DFT results

formula & symmetry & method & result \\
\hline
V$_2$FeCo$_9$ & #123 & r2SCAN+SOC & orbital moment per V atom (M ∥ c) -0.017 μB; orbital contribution to the V magnetic moment with spins oriented along the a axis -0.018 μB \\
Fe$_2$RhAl$_3$ & #123 & r2SCAN+SOC & orbital contribution to the Rh magnetic moment with spins oriented along the a axis -0.002 μB; orbital moment per Rh atom (M ∥ c) 0.004 μB \\
CrP$_2$O$_6$ & #15 & r2SCAN+SOC & Cr orbital magnetic moment (spin quantization axis along b) -0.030 μB; orbital moment μ$_L$ of Cr for spins parallel to [1 0 −0.71] -0.030 μB \\
Cr2RhWO8 & Cmmm & r2SCAN+SOC & orbital moment per Cr atom (M ∥ c) -0.034 μB; orbital moment per Rh atom (M ∥ c) 0.019 μB; Cr orbital magnetic moment (spin quantization axis along b) -0.026 μB; Rh orbital magnetic moment (spin quantization axis along b) -0.014 μB \\
Al$_2$CrS$_4$ & #2 & r2SCAN+SOC & orbital moment μ$_L$ of Cr for spins parallel to [1 0.51 −0.35] -0.027 μB \\
V4FeGe3 & I4/mcm & r2SCAN+SOC & orbital moment per V atom (M ∥ c) -0.018 μB; orbital contribution to the V magnetic moment with spins oriented along the a axis -0.017 μB \\
FeV$_3$S$_6$ & #148 & r2SCAN+SOC & orbital moment per Fe atom (M ∥ c) 0.051 μB \\
CrFe$_2$SnC & #12 & r2SCAN+SOC & Fe orbital magnetic moment (spin quantization axis along b) 0.050 μB \\
Ca$_2$Co$_2$Ga & #71 & r2SCAN+SOC & orbital moment per Co atom (M ∥ c) 0.080 μB \\
TaFe9Al2 & P4/mmm & r2SCAN+SOC & orbital contribution to the Ta magnetic moment with spins oriented along the a axis -0.052 μB \\
MnH2Se2 & C2/m, No. 12 & r2SCAN+SOC & orbital moment μ$_L$ of Mn for spins parallel to [0.04 0 1] 0.028 μB; Mn orbital magnetic moment (spin quantization axis along b) 0.024 μB \\
ScFe$_2$Ge$_2$ & #57 & r2SCAN+SOC & orbital moment per Sc atom (M ∥ c) 0.000 μB; orbital contribution to the Sc magnetic moment with spins oriented along the a axis -0.005 μB \\
Fe$_2$TiSn & #123 & r2SCAN+SOC & orbital moment per Sn atom (M ∥ c) 0.003 μB \\
TiCrMnIr & #216 & r2SCAN+SOC & orbital contribution to the Ti magnetic moment with spins oriented along the a axis -0.030 μB; orbital contribution to the Cr magnetic moment with spins oriented along the a axis 0.022 μB; orbital contribution to the Mn magnetic moment with spins oriented along the a axis 0.023 μB; orbital contribution to the Ir magnetic moment with spins oriented along the a axis 0.023 μB \\
CrCoNiRh & #47 & r2SCAN+SOC & orbital contribution to the Co magnetic moment with spins oriented along the a axis 0.081 μB; orbital contribution to the Ni magnetic moment with spins oriented along the a axis 0.032 μB; orbital moment per Co atom (M ∥ c) 0.075 μB \\
CoCuP & #129 & r2SCAN+SOC & orbital moment per Co atom (M ∥ c) -0.012 μB; orbital contribution to the Co magnetic moment with spins oriented along the a axis 0.001 μB \\
CrNi$_2$Ir & #25 & r2SCAN+SOC & orbital moment per Cr atom (M ∥ c) 0.057 μB \\